DFT results

With TPSS, we obtain for Hg2SeTe (space group Pmn21) a unit cell volume of 268.9 Å³ and a number of formula units Z of 2.

Calculations on W2Ru6AlGa3 (space group I4mm) with GGA-PBEsol yield a volume of the unit cell (24 atoms) of 329.9 Å³.

With PBE+U, we obtain for TiCrO3F2 (space group Cmcm) a unit cell volume (28 atoms) of 390.3 Å³.

Calculations on La2Pd12Sb7 (space group P-3) with r²SCAN yield a cell volume of 417.7 Å³, a number of formula units Z of 1 and a volume per atom of 19.89 Å³.

Calculations on NaTaB3 (space group R-3m) with r2SCAN+rVV10 yield a volume of the unit cell (hexagonal axes) of 345.6 Å³ and a number of atoms in the cell of 30.

Calculations on WSn2S5Te (space group P3m1) with r2SCAN+D3(BJ) yield a cell volume V of 196.7 Å³ and a number of atoms in the cell of 9.

Calculations on Sc3AlN4 (space group P-6m2) with PET-MAD-S 1.6 (machine-learned potential) yield a volume of the conventional unit cell (8 atoms) of 100.4 Å³.

Calculations on VCr (space group Pm-3m) with r²SCAN yield a conventional cell volume of 25.50 Å³, a number of formula units Z of 1 and a volume per atom of 12.75 Å³.

With PET-MAD-S 1.6 (machine-learned potential), we obtain for Mg4HgO5 (space group C2/m) a unit-cell volume of 208.8 Å³, a number of formula units Z of 2 and a volume per atom of 10.44 Å³.

Calculations on Ag7CuZn16Ga8S32 (space group I-42m) with r2SCANh yield a cell volume (128 atoms) of 2604 Å³.

With optB88-vdW, we obtain for HfMoSe2Te2 (space group P-6m2) a unit cell volume of 152.3 Å³ and a number of formula units Z of 1.

Calculations on Al6PAs5 (space group C222) with PET-OMAD-S (machine-learned potential) yield a unit cell volume of 539.1 Å³, a number of formula units Z of 2 and a volume per atom of 22.46 Å³.

With SG4, we obtain for TaNbPt2Au8 (space group C2/m) a volume of the conventional unit cell (24 atoms) of 398.1 Å³.

With PET-OMat-S (machine-learned potential), we obtain for MnPt2Ni9 (space group P-3m1) a cell volume V of 142.4 Å³, a number of formula units Z of 1 and a volume per atom of 11.87 Å³.

With GGA-PBEsol, we obtain for Ti4O (space group Pm-3m) a unit cell volume (Z = 1) of 69.35 Å³.

With SevenNet-0+D3(BJ) (machine-learned potential), we obtain for In4Al2AsPSb4 (space group C2) a unit cell volume of 719.1 Å³ and a number of atoms in the cell of 24.

Calculations on palladium triphosphide (space group Im-3) with r²SCAN yield a unit-cell volume (Z = 8) of 547.5 Å³.

With vdW-DF2, we obtain for spinel ZnGa2O4 (space group Fd-3m) a cell volume V (56 atoms) of 637.3 Å³.

Calculations on wurtzite CdSe (space group P63mc) with LDA yield a volume of the unit cell of 110.2 Å³ and a number of formula units Z of 2.

Calculations on SnGe (space group P-6m2) with optPBE-vdW yield a volume of the unit cell of 121.2 Å³ and a number of formula units Z of 2.

With GGA-PBE, we obtain for Ti2Rh (space group I4/mmm) a cell volume V (6 atoms) of 92.64 Å³.

With r2SCAN+rVV10, we obtain for C10H8CdN6S2 (space group Cmce) a conventional cell volume of 1283 Å³, a number of atoms in the cell of 108 and a volume per atom of 11.88 Å³.

Calculations on rock-salt lutetium monosulfide with PBE+D3 yield a volume of the unit cell of 151.9 Å³ and a number of atoms in the cell of 8.

With r²SCAN, we obtain for Ba3Sn2O7 (space group I4/mmm) a conventional cell volume (Z = 2) of 371.9 Å³.

With r2SCAN+rVV10, we obtain for BaLu2O4 (space group Pnma) a cell volume (28 atoms) of 410.5 Å³ and a volume per atom of 14.66 Å³.

With Stillinger-Weber (force field), we obtain for Cd3Zn3SSe5 (space group P3m1) a unit cell volume of 296.0 Å³, a number of atoms in the cell of 12 and a volume per atom of 24.66 Å³.

Calculations on barium peroxide (space group I4_1/amd) with MACE-MPA-0 (machine-learned potential) yield a unit cell volume of 363.9 Å³, a number of atoms in the cell of 12 and a volume per atom of 30.33 Å³.

Calculations on Zn2ZrSn3O10 (space group Cm) with r²SCAN yield a unit cell volume of 423.0 Å³ and a number of atoms in the cell of 32.

With r²SCAN, we obtain for Ba2PtZnSb2 (space group Amm2) a cell volume V (12 atoms) of 369.4 Å³ and a volume per atom of 30.78 Å³.

Calculations on NbRhIr2 (space group P4/mmm) with LDA yield a unit cell volume of 56.77 Å³, a number of atoms in the cell of 4 and a volume per atom of 14.19 Å³.

With r2SCAN+rVV10, we obtain for LiZr3In4 (space group P4/mmm) a unit cell volume of 165.3 Å³ and a number of atoms in the cell of 8.

Calculations on Al2In2BiAs2Sb (space group Pmm2) with LDA yield a conventional cell volume of 226.9 Å³ and a number of formula units Z of 1.